Task: estimate the HSE06 result for CsLaIn₂Cl₆ in R3, No. 146.
Answer: theoretical min. direct gap 4.40 eV and theoretical E_g (with SOC) 4.18 eV

Task: estimate the r2SCAN result for Mg₂ZnTeO₆ in R3, No. 146.
Answer: position of the strongest infrared absorption band 513 cm-1, integrated intensity of the strongest infrared absorption band 1411 km/mol, total infrared intensity 6141 km/mol and highest longitudinal-optic (LO) polar mode frequency 749 cm-1

Q: What does r2SCAN+rVV10 with HSE06 band edges give for orthorhombic Sr₃Sn₂O₇ (100)/tetragonal BaHfN₂ (001)?
A: The valence band offset of the film with respect to the substrate is -2.36 eV and the conduction band offset of the film with respect to the substrate is -0.374 eV.

Q: What does GFN1-xTB (tight binding) give for Ga3Al2P2As3 in C2?
A: The Hill-averaged shear modulus G_H is 32.45 GPa, the polycrystalline Young's modulus (Hill) is 83.24 GPa, the Poisson's ratio (Voigt–Reuss–Hill average) is 0.282 and the Vickers hardness (empirical model) is 4.900 GPa.

Q: What does r2SCAN with HSE06 band edges give for the point defect V_{F} in cubic AlF₃ (remark: The perfect crystal gains by a distortion that a defect or a carrier set off in another calculation, so it is probably unstable at 0 K, and these numbers are for the undistorted form)?
A: The ZPL for capture of a valence-band hole (initial charge state 0) is 6.98 eV, the Franck–Condon shift for hole capture at charge 0 is 2.65 eV, the average phonon energy ⟨ħω⟩ for hole trapping at a defect of charge 0 is 63 meV, the lower limit of the Huang-Rhys parameter for hole capture at q = 0 is 42.1, the classical NMP hole-capture barrier (initial charge state 0) is 1.76 eV and the PL peak position for radiative hole capture by the 0 charge state is 4.33 eV.

Task: estimate the r2SCAN+rVV10 result for Ca5GeSe6 in C2/m.
Answer: elastic constant C44 46.3 GPa, elastic constant C55 46.2 GPa, elastic constant C66 36.9 GPa, elastic constant C15 -13.2 GPa, elastic constant C25 13.0 GPa and elastic constant C35 0.0 GPa

Q: What does PBEsol+DMFT give for HfTi₄MoSi₄ in P4/m, No. 83 (uniaxial strain ε = -2.4% along [110])?
A: The highest long-lived on-site d-electron moment in the paramagnetic (PM) phase is 0.085 μ_B, the largest unscreened (instantaneous) d-shell local moment is 1.754 μ_B and the quasiparticle mass enhancement factor m*/m_b is 1.108.

Task: estimate the DD-r2SCANH result for the point defect Pb_{Si} in monoclinic Sr₂SiO₄ (on 1 of 4 sublattice sites).
Answer: theoretical largest E_g near the Fermi energy 5.796 eV and theoretical HOMO-LUMO energy gap ΔE_HL 5.796 eV

Task: estimate the r2SCAN+D3(BJ) result for Au₂HPS₄ in P1, No. 1.
Answer: lowest ω_opt(Γ) (< 0 if imaginary) 46.20 cm-1, average electronic part of the relative permittivity 5.776 and direction-averaged n(0) 2.403

Task: estimate the the study of a defect (r2SCAN, along one configuration coordinate) result for the point defect As_{Se} in Zn₂Al₂Se₅ in P2₁, No. 4.
Answer: room-temperature linewidth of the acceptor emission band 0.44 eV and Huang-Rhys factor of the defect 23.5

Task: estimate the r2SCAN result for MnRh₅B₂ in Immm, No. 71.
Answer: g(E_F) 0.68 per eV per atom

Q: What does r2SCAN+rVV10 with HSE06 band edges give for a vanadium-for-zirconium substitution in ZrNBr in R-3m, No. 166?
A: The number of unpaired spins in charge state +1 is 0.00, the number of unpaired spins in charge state 0 is 1 and the number of unpaired spins in charge state -1 is 2.

Q: What does r2SCAN+rVV10 give for TiWS₄ in Cm, No. 8 (remark: the magnetic order is undecided)?
A: The magnetization M is 0.00 μB per atom.

Task: estimate the r2SCAN with HSE06 band edges result for the point defect Ti_{Ta} in SrGaTaO₅ in C2/c, No. 15 (growth conditions most conducive to defect formation).
Answer: defect formation energy at the valence band maximum (q = +1) 0.60 eV, defect formation energy at the valence band maximum (q = 0) 1.96 eV, defect formation energy at the valence band maximum (q = -1) 3.08 eV and defect formation energy at the valence band maximum (q = -2) 8.17 eV

Task: estimate the r2SCAN+U result for Ba₂Ni₂ClF₇ in P2₁/m, No. 11.
Answer: rms vibrational amplitude of barium along a single axis at T = 0 K 0.038 Å, rms vibrational amplitude of nickel along a single axis at T = 0 K 0.041 Å, rms vibrational amplitude of chlorine along a single axis at T = 0 K 0.056 Å and rms vibrational amplitude of fluorine along a single axis at T = 0 K 0.065 Å

Q: What does r2SCAN+rVV10 give for Ba₂Ag₃ZnSb₄ in P-4m2, No. 115?
A: The interband part of Im ε(ω) at a photon energy of 0.5 eV is 20, the interband part of Im ε(ω) at a photon energy of 0.75 eV is 9.5, the interband part of Im ε(ω) at a photon energy of 1 eV is 6.6, the interband part of Im ε(ω) at a photon energy of 1.25 eV is 6.9, the interband part of Im ε(ω) at a photon energy of 1.5 eV is 7.4 and the interband part of Im ε(ω) at a photon energy of 2 eV is 13.

Q: What does r2SCAN+rVV10 give for AgIn5S8 in P-42m?
A: The first moment of the normalized silver partial phonon density of states is 67 cm-1, the first moment of the normalized indium partial phonon density of states is 123 cm-1 and the first moment of the normalized sulfur partial phonon density of states is 246 cm-1.

Q: What does r2SCAN give for Ba₂CuTeO₆ in P-1, No. 2 (300 K)?
A: The upper cut-off frequency enclosing 50% of the integrated spectral thermal conductivity κ(ω) for 100 nm grains is 51 cm-1 and the upper cut-off frequency enclosing 90% of the integrated spectral thermal conductivity κ(ω) for 100 nm grains is 201 cm-1.

Q: What does GW (G0W0 from r2SCAN) give for Rb₂NaNiF₆ in I4/mmm, No. 139?
A: The theoretical electronic band gap is 3.78 eV.

Task: estimate the r2SCAN+rVV10 result for C₂₄H₄₀N₂O₁₂ in P-1, No. 2.
Answer: principal EFG component V_zz at the N site -2.94 ×10²¹ V/m², η_Q(N) 1, modulus of the nitrogen nuclear quadrupole coupling e²Qq/h 1.45 MHz and N NQR frequency ν_NQR (highest line) 1.45 MHz

Task: estimate the r2SCAN result for the interface between VB and α-Ga₂O₃ (0001).
Answer: interfacial energy γ -0.27 J/m^2

Q: What does r2SCAN+rVV10 give for MnPtSe₄ in C2/m, No. 12?
A: The elastic constant C11 is 41.2 GPa, the elastic constant C12 is 37.5 GPa, the elastic constant C13 is 28.0 GPa, the elastic constant C22 is 139 GPa, the elastic constant C23 is 25.8 GPa and the elastic constant C33 is 114 GPa.

Q: What does r2SCAN give for Pd₃Au₂Ge in Cmmm, No. 65?
A: The interband part of Im ε(ω) at a photon energy of 3 eV is 9.5 and the interband part of Im ε(ω) at a photon energy of 5 eV is 6.8.

Task: estimate the r2SCAN result for NaCaPuF₆ in P3, No. 143.
Answer: electron DOS effective mass 33 m₀, N_c at 300 K 4.8e+21 cm⁻³, energy difference from the first conduction band to the next with the same spin 0.06 eV, valence band DOS mass 34 m₀, valence band effective density of states N_v at 300 K 5e+21 cm⁻³ and E(VB) − E(VB−1) in the spin channel of the valence-band maximum 0.17 eV

Task: estimate the r2SCAN result for Ce2N2Se in P-3m1.
Answer: lowest ω_opt(Γ) (< 0 if imaginary) 117.1 cm-1

Q: What does Boltzmann equation in the hybrid HSE06, with Zn's mass set to 24.3 give for ilmenite-type ZnGeO3 in R-3 (temperature: 300, mass of: Zn, mass: 24.3)?
A: The off-diagonal share of the phonon thermal conductivity at 300 K in an HSE06 BTE calculation with the mass of one atomic species changed is 4.24 %, the Γ_4ph/Γ_total of heat-carrying modes (300 K, BTE, HSE06, modified mass for one element) is 8.7 %, the phonon mean free path at 50% cumulative lattice thermal conductivity at 300 K (BTE, HSE06, one element's mass changed) is 35.8 nm, the a-axis lattice thermal conductivity at 300 K (BTE, HSE06, atomic mass of one element modified) is 13.47 W m-1 K-1, the BTE-calculated LTC along the b axis at 300 K using the HSE06 hybrid functional with one element assigned a different mass is 13.47 W m-1 K-1 and the HSE06 phonon thermal conductivity in the c direction at 300 K from the Boltzmann transport equation with the mass of one atomic species changed is 8.17 W m-1 K-1.

Q: What does r2SCAN give for Nb₂O₃ in C2/c, No. 15?
A: The niobium 4d occupation number per atom is 3.2, the occupied Nb 4d band center relative to the Fermi level is -3.82 eV, the oxygen 2p occupation number per atom is 4.9 and the occupied O 2p band center relative to the Fermi level is -5.80 eV.

Q: What does HSE06 give for MnNi5 in Cmmm?
A: The lowest ω_opt(Γ) (< 0 if imaginary) is 113.0 cm-1.

Q: What does r2SCAN give for LaPt₄P₆ in C2/c, No. 15?
A: The ΔH_f is -0.95 eV/atom.

Task: estimate the GAM result for a (001) slab of Ta₄TiC₅ in Immm, No. 71 (7.8 Å thick) (remark: doubtful: it includes the strain energy of another functional's geometry).
Answer: E_surf 3.07 J/m^2

Task: estimate the HSE06 result for Na5AuSb2 in R-3m.
Answer: theoretical min. direct gap 1.31 eV, theoretical E_g (with SOC) 0.45 eV and theoretical lowest direct energy gap with spin–orbit effects 1.30 eV

Task: estimate the r2SCAN result for MgPdTeO₆ in P-31c, No. 163.
Answer: high-frequency dielectric constant 5.04, ionic dielectric constant 5.33, refraction index 2.25, birefringence 0.515, reflectivity below the band gap 0.147 and high-frequency polarizability α_∞ 13.8 Å³ per formula unit